Computed values

Task: estimate the r²SCAN result for tetragonal YPt<sub>5</sub>Al<sub>2</sub> [I4/mmm].
Answer: vibrational free energy F<sub>vib</sub> at T = 50 K 30 meV atom⁻¹, vibrational free energy F<sub>vib</sub> at T = 100 K 25 meV atom⁻¹, vibrational free energy F<sub>vib</sub> at T = 200 K 4 meV atom⁻¹, vibrational free energy F<sub>vib</sub> at T = 298 K -28 meV atom⁻¹, vibrational free energy F<sub>vib</sub> at T = 600 K -169 meV atom⁻¹ and vibrational free energy F<sub>vib</sub> at T = 1000 K -415 meV atom⁻¹